1. Mo3WO12 (Cm): rev-vdW-DF2 cell volume (32 atoms) 407.8 Å³
2. MnP-type PdSi (Pnma): GGA-PBE cell volume 120.4 Å³, number of formula units Z 4
3. Mo2S3Te (Cm): PET-OMat-S+D3(BJ) (machine-learned potential) cell volume 461.2 Å³, number of formula units Z 4, volume per atom 19.22 Å³
4. TiHf3N4 (P-6m2): GGA-PBEsol cell volume 87.37 Å³, number of formula units Z 1, volume per atom 10.92 Å³
5. In6Se3S4 (R3): r²SCAN cell volume (hexagonal axes, 39 atoms) 926.6 Å³
6. PbSiAs2 (P3m1): LDA cell volume (4 atoms) 104.2 Å³
7. NaTlRhMo2O15P3 (P1): r²SCAN+U cell volume 604.9 Å³, number of atoms in the cell 46, volume per atom 13.15 Å³
8. beta-GaS (P63/mmc): HSE06+D3 cell volume (Z = 4) 175.9 Å³